Calculated properties

LiTl(CO3)2 [R-3]
functional: r2SCAN shifted to the HSE06 gap
refractive index n (λ → ∞): 1.88
ε_inf: 3.53
optical constant n at 589 nm: 1.93
long-wavelength birefringence: 0.267
Δn(589 nm): 0.295
Abbe number V_d: 23

Ca2NbO6Y [C2/m]
functional: r2SCAN shifted to the HSE06 gap
refractive index n (λ → ∞): 2.01
ε_inf: 4.04
optical constant n at 589 nm: 2.06
long-wavelength birefringence: 0.028
Δn(589 nm): 0.032
Abbe number V_d: 31